crystal & symmetry & system & theory & remark & result \\
\hline
tetragonal Cu2ThGe2 & No. 139 & - & DFT-r2SCAN & - & mean imaginary dielectric constant ε₂ due to interband transitions at wavelengths of 800 to 2500 nm 27 \\
tetragonal TiBaNa2O4 & No. 121 & - & DFT-r2SCAN & without LO-TO splitting & highest Γ-point phonon frequency 724 cm⁻¹ \\
tetragonal AlGaNiAg & No. 99 & - & DFT-HSE06 & - & volume per atom 14.2 Å³ per atom \\
R-3c LaAlO3(01-12) on I-42m Cu2CdSnS4(001) & - & - & r²SCAN+rVV10 & - & shortest interfacial contact distance 1.88 Å \\
monoclinic Al7Hf3 & No. 12 & - & DFT-r2SCAN & - & E_f -0.44 eV per atom \\
Y4MgS7 & Cm & - & the Bethe-Salpeter equation for an X-ray absorption spectrum (on r²SCAN's bands) & at one of S's 7 sites & BSE-calculated cross-section σ at the first peak of the sulfur K-edge NEXAFS spectrum 0.16 Mb \\
TiFe3Rh4 & P4/mmm & - & DFT-r2SCAN & - & mean Bader effective charge Q_B of Ti 1.53 e; mean Bader effective charge Q_B of Fe 0.62 e; mean Bader effective charge Q_B of Rh -0.85 e \\
monoclinic La5CaP6 & No. 12 & - & r²SCAN+rVV10 & - & average Bader volume of Ca 14.5 Å^3; average Bader volume of La 22.2 Å^3; average Bader volume of P 33.7 Å^3 \\
tetragonal Pt9Ni2Mo & No. 123 & - & DFT-r2SCAN & - & 4d-projected electron count per Mo site in the occupied bands 5.1; centre of gravity of the occupied Mo 4d states with respect to the Fermi energy -3.57 eV; 3d-projected electron count per Ni site in the occupied bands 8.6; centre of gravity of the occupied Ni 3d states with respect to the Fermi energy -2.33 eV; 5d-projected electron count per Pt site in the occupied bands 8.9; centre of gravity of the occupied Pt 5d states with respect to the Fermi energy -3.74 eV \\
orthorhombic GaAlCu5Ca & No. 63 & - & DFT-PBEsol & - & E_f -0.05 eV per atom \\
orthorhombic Bi2CdMgNaK & No. 25 & - & MACE-MPA-0 (machine-learned potential) & - & Hill-averaged shear modulus G_H 7.55 GPa; VRH Young's modulus 19.15 GPa; ν (Hill average) 0.268; longitudinal wave velocity of the polycrystalline aggregate 2.135 km/s; polycrystalline transverse sound velocity 1.203 km/s; Debye characteristic temperature from elastic data 124.6 K \\
monoclinic SeIBr & No. 8 & - & DFT-HSE06 & - & calculated energy gap 1.54 eV \\
CsBaRhO3 & C2/m & - & DFT-r2SCAN & - & hole eff. mass (b direction) 0.58 m₀ \\
YMgAu4Ga2 & R-3m & - & DFT-r2SCAN & - & density of electronic states at ε_F 0.33 per eV per atom \\
orthorhombic AlNa3P2 & No. 72 & holes & HSE06 + SOC & - & S at carrier concentration 1e+18 cm⁻³ and T = 300 K 679 uV/K; S at carrier concentration 1e+19 cm⁻³ and T = 300 K 481 uV/K; S at carrier concentration 1e+20 cm⁻³ and T = 300 K 283 uV/K; S at carrier concentration 1e+21 cm⁻³ and T = 300 K 103 uV/K \\
tetragonal Ag2AuSc & No. 139 & - & MS-B86bl & - & volume per atom 17.9 Å³ per atom \\